formula & symmetry & case & theory & result \\
\hline
cubic Fe5Si3 & No. 229 & (211)-oriented surface, Fe2Si2 termination above Fe3Si and, on the other side, Fe3Si termination above Fe2Si2 & r²SCAN & surface energy γ̄ (mean of top and bottom surfaces) 2.24 J m-2; mean tensile surface stress τ (in-plane average) 1.5 N/m \\
orthorhombic Ba2ScGaO5 & No. 74 & (121)-oriented surface, O termination above 2 Ba and, on the other side, Sc2O3 termination above O & r²SCAN & surface energy γ̄ (mean of top and bottom surfaces) 1.11 J m-2; E − E_VBM of occupied surface states 0.22 eV; energy separation of unfilled surface states below the conduction-band bottom 0.38 eV; mean tensile surface stress τ (in-plane average) 0.6 N/m \\
AgBiO3 & R-3 & (10-11) surface, ending in half a plane of Ag over O & r²SCAN & surface energy γ̄ (mean of top and bottom surfaces) 0.70 J m-2; mean tensile surface stress τ (in-plane average) 0.8 N/m \\
Sr2AuAl7 & P4mm & (112) surface, ending in AuAl over Sr2Al4 and, on the other side, ending in 2 Al over Sr2Al4 & r²SCAN & surface energy γ̄ (mean of top and bottom surfaces) 0.94 J m-2; mean tensile surface stress τ (in-plane average) 1.0 N/m \\
Cu2InGaS4 & I-4 & (102) surface, ending in S over Cu2InGaS2 & r²SCAN & surface energy γ̄ (mean of top and bottom surfaces) 0.59 J m-2; E − E_VBM of occupied surface states 0.17 eV; mean tensile surface stress τ (in-plane average) 0.2 N/m \\
tetragonal Y2Fe3Si5 & No. 128 & (110)-oriented surface, Y termination above Si and, on the other side, Fe termination above YSi & r²SCAN & surface energy γ̄ (mean of top and bottom surfaces) 1.84 J m-2; mean tensile surface stress τ (in-plane average) 1.4 N/m \\
triclinic C12H12CdI2N6 & No. 2 & (001)-oriented surface, I termination above Cd and, on the other side, H termination above CN & r2SCAN+rVV10 & surface energy γ̄ (mean of top and bottom surfaces) 0.25 J m-2; E − E_VBM of occupied surface states 0.36 eV; mean tensile surface stress τ (in-plane average) 0.1 N/m \\
tetragonal TaW7 & No. 123 & (101)-oriented surface, 2 W termination above 2 W and 2 W and, on the other side, TaW termination above 2 W & r²SCAN & surface energy γ̄ (mean of top and bottom surfaces) 3.86 J m-2; mean tensile surface stress τ (in-plane average) 2.2 N/m \\
shandite-type Ni3Tl2S2 & - & (0001)-oriented surface, Tl termination above S and, on the other side, S termination above Ni3Tl & r²SCAN & surface energy γ̄ (mean of top and bottom surfaces) 0.35 J m-2; mean tensile surface stress τ (in-plane average) 1.3 N/m \\
hexagonal DyRh3B2 & No. 191 & (10-10)-oriented surface, DyRh termination above B and, on the other side, B termination above 2 Rh & r²SCAN & surface energy γ̄ (mean of top and bottom surfaces) 2.14 J m-2; mean tensile surface stress τ (in-plane average) 0.7 N/m \\
tetragonal BaCu6As2 & No. 123 & (101)-oriented surface, Cu termination above Cu and Cu and, on the other side, As termination above Cu & r²SCAN & surface energy γ̄ (mean of top and bottom surfaces) 0.93 J m-2; mean tensile surface stress τ (in-plane average) 0.5 N/m \\
Ca4As2S & I-42d & (100) surface, ending in half a plane of Ca over As and, on the other side, ending in half a plane of Ca over 2 S & r²SCAN & surface energy γ̄ (mean of top and bottom surfaces) 0.66 J m-2; energy separation of unfilled surface states below the conduction-band bottom 0.14 eV; mean tensile surface stress τ (in-plane average) 0.3 N/m \\
orthorhombic Sr2Au3Si & No. 25 & (001)-oriented surface, a half layer of Sr termination above Au & r²SCAN & surface energy γ̄ (mean of top and bottom surfaces) 0.93 J m-2; mean tensile surface stress τ (in-plane average) 0.4 N/m \\
rhombohedral Ca3Y3ScS8 & No. 166 & (10-11)-oriented surface, a half layer of CaY2 termination above 4 S & r²SCAN & surface energy γ̄ (mean of top and bottom surfaces) 1.21 J m-2; mean tensile surface stress τ (in-plane average) -0.1 N/m \\
rhombohedral ZrTi3Sb4 & No. 146 & (01-12)-oriented surface, Sb termination above TiSb & r²SCAN & surface energy γ̄ (mean of top and bottom surfaces) 1.05 J m-2; mean tensile surface stress τ (in-plane average) 2.4 N/m \\
spinel ZnCr2Se4 & - & (100)-oriented surface, a half layer of Zn termination above 2 Se & r²SCAN & surface energy γ̄ (mean of top and bottom surfaces) 0.68 J m-2; E − E_VBM of occupied surface states 0.61 eV; mean tensile surface stress τ (in-plane average) 0.0 N/m \\
CdSiAsP & I212121 & (110) surface, ending in As over CdSi and, on the other side, ending in P over CdSi & r²SCAN & surface energy γ̄ (mean of top and bottom surfaces) 0.70 J m-2; energy separation of unfilled surface states below the conduction-band bottom 0.43 eV; mean tensile surface stress τ (in-plane average) 0.9 N/m \\
triclinic Nb3S5 & No. 1 & (10-1)-oriented surface, 5 S termination above 5 Nb, 5 S and Nb and, on the other side, Nb termination above 5 S & r²SCAN & surface energy γ̄ (mean of top and bottom surfaces) 0.65 J m-2; mean tensile surface stress τ (in-plane average) 0.1 N/m \\
orthorhombic Sr3As4 & No. 43 & (101)-oriented surface, As termination above As and Sr and, on the other side, As termination above As and 2 Sr & r2SCAN+rVV10 & surface energy γ̄ (mean of top and bottom surfaces) 0.78 J m-2; mean tensile surface stress τ (in-plane average) 0.5 N/m \\
tetragonal MgCdSi2P4 & No. 82 & (001)-oriented surface, a half layer of P termination above CdSi and, on the other side, a half layer of P termination above MgSi & r²SCAN & surface energy γ̄ (mean of top and bottom surfaces) 1.16 J m-2; E − E_VBM of occupied surface states 0.82 eV; energy separation of unfilled surface states below the conduction-band bottom 0.52 eV; mean tensile surface stress τ (in-plane average) 1.5 N/m \\
hexagonal Zr6SiSb2 & No. 189 & (11-20)-oriented surface, Zr termination above 2 Zr and, on the other side, 2 Zr termination above SiSb2 & r²SCAN & surface energy γ̄ (mean of top and bottom surfaces) 1.65 J m-2; mean tensile surface stress τ (in-plane average) 1.3 N/m \\
cubic Li3Au & No. 225 & (100)-oriented surface, 2 Li termination above LiAu and, on the other side, LiAu termination above 2 Li & r²SCAN & surface energy γ̄ (mean of top and bottom surfaces) 0.69 J m-2; mean tensile surface stress τ (in-plane average) 0.7 N/m \\
hexagonal Ba2Sr3InAl5 & No. 187 & (0001)-oriented surface, SrIn termination above Ba and, on the other side, Ba termination above Al & r²SCAN & surface energy γ̄ (mean of top and bottom surfaces) 0.54 J m-2; mean tensile surface stress τ (in-plane average) 0.4 N/m \\
rhombohedral Ni3Cu & No. 166 & (0001)-oriented surface, Ni termination above Ni and Ni and, on the other side, Cu termination above Ni & r²SCAN & surface energy γ̄ (mean of top and bottom surfaces) 1.80 J m-2; mean tensile surface stress τ (in-plane average) 1.9 N/m \\
MnPt7 & Fm-3m & (111) surface, ending in MnPt3 over 4 Pt and, on the other side, ending in 4 Pt over MnPt3 & r²SCAN & surface energy γ̄ (mean of top and bottom surfaces) 1.68 J m-2; mean tensile surface stress τ (in-plane average) 4.6 N/m \\
triclinic C12H8Hg2I4N6 & No. 2 & (111)-oriented surface, I (out of C2N2I) termination above I and, on the other side, 2 H termination above H, C2N2 (out of C2N2I) and CN & r2SCAN+rVV10 & surface energy γ̄ (mean of top and bottom surfaces) 0.18 J m-2; E − E_VBM of occupied surface states 0.15 eV; mean tensile surface stress τ (in-plane average) 0.0 N/m \\
cubic Y4Si3 & No. 220 & (100)-oriented surface, Si termination above 2 Y and, on the other side, 2 Y termination above 2 Si & r²SCAN & surface energy γ̄ (mean of top and bottom surfaces) 1.42 J m-2; mean tensile surface stress τ (in-plane average) 0.6 N/m \\